Computed values

- SrGe₇N₁₀ (#7): r2SCAN shifted to the HSE06 gap threshold energy for direct absorption of 1 per micrometer 4.00 eV, calculated absorption edge offset above E_g 0.30 eV, threshold energy for direct absorption of 10 per micrometer 5.05 eV, direct optical absorption coefficient α at λ = 589 nm 0.00 per μm, limiting efficiency of a 0.5-micrometre-thick solar cell based on the direct absorption spectrum 0.1 %
- BaMgB₂O₅ (#14): r2SCAN shifted to the HSE06 gap threshold energy for direct absorption of 1 per micrometer 6.82 eV, calculated absorption edge offset above E_g 0.36 eV, threshold energy for direct absorption of 10 per micrometer 7.90 eV, direct optical absorption coefficient α at λ = 589 nm 0.00 per μm, limiting efficiency of a 0.5-micrometre-thick solar cell based on the direct absorption spectrum 0.0 %
- Na₂Tl₂PdO₆ (#12): r2SCAN shifted to the HSE06 gap threshold energy for direct absorption of 1 per micrometer 3.36 eV, calculated absorption edge offset above E_g 0.61 eV, threshold energy for direct absorption of 10 per micrometer 3.62 eV, direct optical absorption coefficient α at λ = 589 nm 0.00 per μm, limiting efficiency of a 0.5-micrometre-thick solar cell based on the direct absorption spectrum 1.7 %
- Na₂PtH₂F₈ (#12): r2SCAN shifted to the HSE06 gap threshold energy for direct absorption of 1 per micrometer 4.85 eV, calculated absorption edge offset above E_g 0.08 eV, threshold energy for direct absorption of 10 per micrometer 7.18 eV, direct optical absorption coefficient α at λ = 589 nm 0.00 per μm, limiting efficiency of a 0.5-micrometre-thick solar cell based on the direct absorption spectrum 0.0 %
- Cs₂Co(CO₃)₂ (#12): r2SCAN+U+rVV10 shifted to the HSE06 gap threshold energy for direct absorption of 1 per micrometer 4.93 eV, calculated absorption edge offset above E_g 0.37 eV, threshold energy for direct absorption of 10 per micrometer 5.01 eV, direct optical absorption coefficient α at λ = 589 nm 0.00 per μm, limiting efficiency of a 0.5-micrometre-thick solar cell based on the direct absorption spectrum 0.0 %
- K₂LaP₂S₇ (#14): r2SCAN+rVV10 shifted to the HSE06 gap threshold energy for direct absorption of 1 per micrometer 3.72 eV, calculated absorption edge offset above E_g 0.34 eV, threshold energy for direct absorption of 10 per micrometer 4.25 eV, direct optical absorption coefficient α at λ = 589 nm 0.00 per μm, limiting efficiency of a 0.5-micrometre-thick solar cell based on the direct absorption spectrum 0.9 %
- LiZnAsO₄ (#146): r2SCAN shifted to the HSE06 gap threshold energy for direct absorption of 1 per micrometer 5.48 eV, calculated absorption edge offset above E_g 0.29 eV, threshold energy for direct absorption of 10 per micrometer 6.02 eV, direct optical absorption coefficient α at λ = 589 nm 0.00 per μm, limiting efficiency of a 0.5-micrometre-thick solar cell based on the direct absorption spectrum 0.0 %
- K₂AtBr (#166): r2SCAN+rVV10 shifted to the HSE06 gap threshold energy for direct absorption of 1 per micrometer 4.11 eV, calculated absorption edge offset above E_g 0.05 eV, threshold energy for direct absorption of 10 per micrometer 5.58 eV, direct optical absorption coefficient α at λ = 589 nm 0.00 per μm, limiting efficiency of a 0.5-micrometre-thick solar cell based on the direct absorption spectrum 0.0 %
- CsHSeO4 (P21/c): r2SCAN shifted to the HSE06 gap threshold energy for direct absorption of 1 per micrometer 6.59 eV, calculated absorption edge offset above E_g 0.62 eV, threshold energy for direct absorption of 10 per micrometer 7.13 eV, direct optical absorption coefficient α at λ = 589 nm 0.00 per μm, limiting efficiency of a 0.5-micrometre-thick solar cell based on the direct absorption spectrum 0.0 %
- C₁₀H₁₀CdCl₂N₂ (#14): r2SCAN+rVV10 shifted to the HSE06 gap threshold energy for direct absorption of 1 per micrometer 5.01 eV, calculated absorption edge offset above E_g 0.35 eV, threshold energy for direct absorption of 10 per micrometer 5.70 eV, direct optical absorption coefficient α at λ = 589 nm 0.00 per μm, limiting efficiency of a 0.5-micrometre-thick solar cell based on the direct absorption spectrum 0.0 %
- K3Mo2O6F3 (P63/mmc): r2SCAN shifted to the HSE06 gap threshold energy for direct absorption of 1 per micrometer 5.74 eV, calculated absorption edge offset above E_g 0.40 eV, threshold energy for direct absorption of 10 per micrometer 5.80 eV, direct optical absorption coefficient α at λ = 589 nm 0.00 per μm, limiting efficiency of a 0.5-micrometre-thick solar cell based on the direct absorption spectrum 0.0 %
- TlTaWO₆ (#46): r2SCAN shifted to the HSE06 gap threshold energy for direct absorption of 1 per micrometer 4.76 eV, calculated absorption edge offset above E_g 0.08 eV, threshold energy for direct absorption of 10 per micrometer 4.88 eV, direct optical absorption coefficient α at λ = 589 nm 0.00 per μm, limiting efficiency of a 0.5-micrometre-thick solar cell based on the direct absorption spectrum 0.0 %
- C₁₃H₁₄N₂ (#2): r2SCAN+rVV10 shifted to the HSE06 gap threshold energy for direct absorption of 1 per micrometer 3.88 eV, calculated absorption edge offset above E_g 0.00 eV, threshold energy for direct absorption of 10 per micrometer 4.12 eV, direct optical absorption coefficient α at λ = 589 nm 0.00 per μm, limiting efficiency of a 0.5-micrometre-thick solar cell based on the direct absorption spectrum 0.1 %
- TaSbO4 (Pna21): r2SCAN shifted to the HSE06 gap threshold energy for direct absorption of 1 per micrometer 4.26 eV, calculated absorption edge offset above E_g 0.05 eV, threshold energy for direct absorption of 10 per micrometer 4.56 eV, direct optical absorption coefficient α at λ = 589 nm 0.00 per μm, limiting efficiency of a 0.5-micrometre-thick solar cell based on the direct absorption spectrum 0.0 %
- MoO₂Cl₂·H₂O (#31): r2SCAN+rVV10 shifted to the HSE06 gap threshold energy for direct absorption of 1 per micrometer 3.50 eV, calculated absorption edge offset above E_g 0.02 eV, threshold energy for direct absorption of 10 per micrometer 3.56 eV, direct optical absorption coefficient α at λ = 589 nm 0.00 per μm, limiting efficiency of a 0.5-micrometre-thick solar cell based on the direct absorption spectrum 1.2 %
- NaLi₂TiF₈ (#10): r2SCAN shifted to the HSE06 gap threshold energy for direct absorption of 1 per micrometer 4.21 eV, calculated absorption edge offset above E_g 0.09 eV, threshold energy for direct absorption of 10 per micrometer 5.59 eV, direct optical absorption coefficient α at λ = 589 nm 0.00 per μm, limiting efficiency of a 0.5-micrometre-thick solar cell based on the direct absorption spectrum 0.0 %
- Li₃CuI₄ (#121): r2SCAN+rVV10 shifted to the HSE06 gap threshold energy for direct absorption of 1 per micrometer 4.44 eV, calculated absorption edge offset above E_g 0.04 eV, threshold energy for direct absorption of 10 per micrometer 5.04 eV, direct optical absorption coefficient α at λ = 589 nm 0.00 per μm, limiting efficiency of a 0.5-micrometre-thick solar cell based on the direct absorption spectrum 0.0 %
- K8HBr3Cl4 (R-3m): r2SCAN+rVV10 shifted to the HSE06 gap threshold energy for direct absorption of 1 per micrometer 4.89 eV, calculated absorption edge offset above E_g 0.26 eV, threshold energy for direct absorption of 10 per micrometer 5.11 eV, direct optical absorption coefficient α at λ = 589 nm 0.00 per μm, limiting efficiency of a 0.5-micrometre-thick solar cell based on the direct absorption spectrum 0.0 %
- C₁₃H₁₁N₃O₅ (#4): r2SCAN+rVV10 shifted to the HSE06 gap threshold energy for direct absorption of 1 per micrometer 3.27 eV, calculated absorption edge offset above E_g 0.01 eV, threshold energy for direct absorption of 10 per micrometer 4.04 eV, direct optical absorption coefficient α at λ = 589 nm 0.00 per μm, limiting efficiency of a 0.5-micrometre-thick solar cell based on the direct absorption spectrum 0.9 %
- FrICl₆ (#166): r2SCAN+rVV10 shifted to the HSE06 gap threshold energy for direct absorption of 1 per micrometer 2.91 eV, calculated absorption edge offset above E_g 0.05 eV, threshold energy for direct absorption of 10 per micrometer 2.97 eV, direct optical absorption coefficient α at λ = 589 nm 0.00 per μm, limiting efficiency of a 0.5-micrometre-thick solar cell based on the direct absorption spectrum 5.6 %
- Li₃CuO₂F₂ (#65): r2SCAN shifted to the HSE06 gap threshold energy for direct absorption of 1 per micrometer 3.65 eV, calculated absorption edge offset above E_g 0.68 eV, threshold energy for direct absorption of 10 per micrometer 4.49 eV, direct optical absorption coefficient α at λ = 589 nm 0.00 per μm, limiting efficiency of a 0.5-micrometre-thick solar cell based on the direct absorption spectrum 0.7 %
- Ba3YScS6 (R-3c): r2SCAN+rVV10 shifted to the HSE06 gap threshold energy for direct absorption of 1 per micrometer 3.09 eV, calculated absorption edge offset above E_g 0.06 eV, threshold energy for direct absorption of 10 per micrometer 3.16 eV, direct optical absorption coefficient α at λ = 589 nm 0.00 per μm, limiting efficiency of a 0.5-micrometre-thick solar cell based on the direct absorption spectrum 3.4 %
- Fr₃Ca₂I₂Cl₅ (#139): r2SCAN shifted to the HSE06 gap with spin–orbit coupling threshold energy for direct absorption of 1 per micrometer 5.09 eV, calculated absorption edge offset above E_g 0.14 eV, threshold energy for direct absorption of 10 per micrometer 5.71 eV, direct optical absorption coefficient α at λ = 589 nm 0.00 per μm, limiting efficiency of a 0.5-micrometre-thick solar cell based on the direct absorption spectrum 0.0 %
- C₂₀H₃₄N₆NiO₄ (#2): r2SCAN+rVV10 shifted to the HSE06 gap threshold energy for direct absorption of 1 per micrometer 3.02 eV, calculated absorption edge offset above E_g 0.06 eV, threshold energy for direct absorption of 10 per micrometer 5.67 eV, direct optical absorption coefficient α at λ = 589 nm 0.00 per μm, limiting efficiency of a 0.5-micrometre-thick solar cell based on the direct absorption spectrum 1.0 %
- C₄H₁₀CaN₂O₅ (#2): r2SCAN+rVV10 shifted to the HSE06 gap threshold energy for direct absorption of 1 per micrometer 6.50 eV, calculated absorption edge offset above E_g 0.19 eV, threshold energy for direct absorption of 10 per micrometer 7.41 eV, direct optical absorption coefficient α at λ = 589 nm 0.00 per μm, limiting efficiency of a 0.5-micrometre-thick solar cell based on the direct absorption spectrum 0.0 %
- LiAcUO₅ (#15): r2SCAN shifted to the HSE06 gap threshold energy for direct absorption of 1 per micrometer 4.26 eV, calculated absorption edge offset above E_g 0.48 eV, threshold energy for direct absorption of 10 per micrometer 4.90 eV, direct optical absorption coefficient α at λ = 589 nm 0.00 per μm, limiting efficiency of a 0.5-micrometre-thick solar cell based on the direct absorption spectrum 0.0 %
- KAu(SO4)2 (P-1): r2SCAN shifted to the HSE06 gap threshold energy for direct absorption of 1 per micrometer 3.74 eV, calculated absorption edge offset above E_g 0.32 eV, threshold energy for direct absorption of 10 per micrometer 3.94 eV, direct optical absorption coefficient α at λ = 589 nm 0.00 per μm, limiting efficiency of a 0.5-micrometre-thick solar cell based on the direct absorption spectrum 0.5 %
- C₁₉H₁₄Cl₂O₂ (#2): r2SCAN+rVV10 shifted to the HSE06 gap threshold energy for direct absorption of 1 per micrometer 4.46 eV, calculated absorption edge offset above E_g 0.01 eV, threshold energy for direct absorption of 10 per micrometer 4.56 eV, direct optical absorption coefficient α at λ = 589 nm 0.00 per μm, limiting efficiency of a 0.5-micrometre-thick solar cell based on the direct absorption spectrum 0.0 %
- C20H22Br2I2N8O4S2 (P-1): r2SCAN+rVV10 shifted to the HSE06 gap threshold energy for direct absorption of 1 per micrometer 3.19 eV, calculated absorption edge offset above E_g 0.03 eV, direct optical absorption coefficient α at λ = 589 nm 0.00 per μm, limiting efficiency of a 0.5-micrometre-thick solar cell based on the direct absorption spectrum 2.5 %
- NbAsO₄ (#52): r2SCAN shifted to the HSE06 gap threshold energy for direct absorption of 1 per micrometer 4.13 eV, calculated absorption edge offset above E_g 0.44 eV, threshold energy for direct absorption of 10 per micrometer 4.27 eV, direct optical absorption coefficient α at λ = 589 nm 0.00 per μm, limiting efficiency of a 0.5-micrometre-thick solar cell based on the direct absorption spectrum 0.0 %
- calcium amidoborane (#5): r2SCAN+rVV10 shifted to the HSE06 gap threshold energy for direct absorption of 1 per micrometer 5.82 eV, calculated absorption edge offset above E_g 0.63 eV, threshold energy for direct absorption of 10 per micrometer 6.81 eV, direct optical absorption coefficient α at λ = 589 nm 0.00 per μm, limiting efficiency of a 0.5-micrometre-thick solar cell based on the direct absorption spectrum 0.0 %
- Li₂ZnGeS₄ (#7): r2SCAN shifted to the HSE06 gap threshold energy for direct absorption of 1 per micrometer 4.10 eV, calculated absorption edge offset above E_g 0.21 eV, threshold energy for direct absorption of 10 per micrometer 4.33 eV, direct optical absorption coefficient α at λ = 589 nm 0.00 per μm, limiting efficiency of a 0.5-micrometre-thick solar cell based on the direct absorption spectrum 0.0 %